According to r2SCAN, CaAg3F12 (R-3c) has a distance to the convex hull of 96 meV/atom, an atomization energy per atom of 2.93 eV/atom, a density of states at the Fermi level of 0.79 per eV per atom, a Sommerfeld constant without mass enhancement of 29.6 mJ/(mol K²) and a mass per unit volume of 3.70 g/cc.
At the r2SCAN level, AlGaNi14 (No. 123) shows a distance to the convex hull of 23 meV/atom, an atomization energy per atom of 4.63 eV/atom, a density of states at the Fermi level of 1.08 per eV per atom, a Sommerfeld constant without mass enhancement of 40.8 mJ/(mol K²) and a mass per unit volume of 8.83 g/cc.
At the r2SCAN level, Sc3PTe (P21/m) shows a distance to the convex hull of 55 meV/atom, an atomization energy per atom of 4.79 eV/atom, a density of states at the Fermi level of 0.53 per eV per atom, a Sommerfeld constant without mass enhancement of 6.25 mJ/(mol K²), a mass per unit volume of 4.47 g/cc and a ΔEf with SOC of -1.233 eV/atom.
According to r2SCAN, Ba5MgAg2 (I4/mcm) has a distance to the convex hull of 2 meV/atom, an atomization energy per atom of 2.35 eV/atom, a density of states at the Fermi level of 0.78 per eV per atom, a Sommerfeld constant without mass enhancement of 14.72 mJ/(mol K²) and a mass per unit volume of 4.33 g/cc.